{"formula": "cubic Nb₅Co₃", "sg": "Im-3m", "xc": "r²SCAN", "largest atomic moment [μB]": 1.64, "magnetisation [T]": 0.43, "size of the spin polarisation at Fermi level [%]": 54, "lead of parallel spins over the best other order [meV per magnetic atom]": 33}
{"formula": "orthorhombic Ba₂PtCuAl₄", "sg": "Amm2", "xc": "r²SCAN", "states at the Fermi level per eV per atom of its element (Ba 5d)": 0.66, "states at the Fermi level per eV per atom of its element (Pt 5d)": 0.22, "states at the Fermi level per eV per atom of its element (Cu 3d)": 0.088, "states at the Fermi level per eV per atom of its element (Al 3p)": 0.46}
{"formula": "rhombohedral Sc₄AgInGa₂", "sg": "R-3m", "xc": "r²SCAN", "states at the Fermi level [per eV per atom]": 0.72}
{"formula": "tetragonal HgGaAlSe₄", "sg": "I-4", "xc": "r2SCAN+rVV10", "energy above hull [meV/atom]": 3, "cohesive energy [eV/atom]": 3.32, "density [g/cm³]": 5.69, "formation energy with spin-orbit coupling [eV/atom]": -0.705}